Computed values

r2SCAN predicts that La2Rh9B6 in P6/mmm has a conventional cell volume of 235.8 Å³, a number of formula units Z of 1 and a volume per atom of 13.87 Å³. r2SCAN predicts that NbIrAl₂ in P4/mmm has a unit cell volume (4 atoms) of 60.08 Å³. PBEsol predicts that Pd₇Ge₄ in Imm2 has a unit cell volume of 332.3 Å³, a number of formula units Z of 2 and a volume per atom of 15.10 Å³. r2SCAN predicts that Gd₂Mg₂O₅ in Pnnm has a unit cell volume of 244.8 Å³ and a number of formula units Z of 2. MS2 predicts that CrP₂ in P6₃/mmc has a volume of the unit cell of 85.60 Å³, a number of atoms in the cell of 6 and a volume per atom of 14.27 Å³. BEEF-vdW gives Ti₃CuRh₂ in P4/mmm a cell volume V (Z = 1) of 89.83 Å³ and a volume per atom of 14.97 Å³. rev-vdW-DF2 predicts that MoS4 in Cmmm has a volume of the conventional unit cell (10 atoms) of 171.9 Å³. Stillinger-Weber (force field) predicts that Cd₂Hg₂SeTe₃ in P3m1 has a unit cell volume of 259.1 Å³ and a number of formula units Z of 1.